* Sb3O4Cl (P2/c): r²SCAN me* 1.00 m_0
* cubic strontium hafnium oxide (2 1 0) surface, terminated by a half layer of SrO over HfO2: r²SCAN surface formation energy 1.49 J/m^2
* Rh3HfB (1 0 0) surface (Pm-3m), terminated by HfRh over Rh2B and, on the other side, terminated by Rh2B over HfRh: r²SCAN average surface energy 2.28 J/m^2, isotropic part of the mean tensile surface stress 2.6 N/m
* AuYS2 (R-3m), Y vacancy defect (Vac_Y): HSE06 (remark: further charges may be stable) (+1/-1) thermodynamic transition level above the valence band edge 0.97 eV, (+1/-1) thermodynamic transition level below the conduction band edge 1.78 eV, (-1/-3) thermodynamic transition level above the valence band edge 1.15 eV, (-1/-3) thermodynamic transition level below the conduction band edge 1.61 eV
* CrHgTlF6 (P312): HSE06 theoretical electronic band gap 3.97 eV
* PtCu3Be4 (I4/mmm): r²SCAN magnetic moment per atom 0.00 Bohr magnetons per atom
* TaGaPtO6 (P42nm): r²SCAN Pt RMS displacement per axis at 0 K 0.024 Å, Ga RMS displacement per axis at 0 K 0.036 Å, Ta RMS displacement per axis at 0 K 0.027 Å, O RMS displacement per axis at 0 K 0.052 Å
* YAuSi (P-6m2): GGA-PBEsol a-axis lattice constant 4.274 Å, c 3.742 Å, density 8.806 g/cm3, ⟨dNN⟩ 2.677 Å